First-principles data

We ran r²SCAN+rVV10 on AuV2Te6 (C2/m) and found that its volume is 26.5 Å³/atom.
When BaLaIr2Ge2 (P4mm) is calculated with HSE12s (remark: doubtful: it relaxed to a cell whose proportions differ from the given one's by over 8%), the volume is 25.6 Å³/atom.
We ran DFT-r2SCAN on La2RhCuAu (P2_1/m) and found that its volume is 23.2 Å³/atom.
When LaPdSn2Si (I4mm) is calculated with r²SCAN+rVV10+SOC, the volume is 22.7 Å³/atom.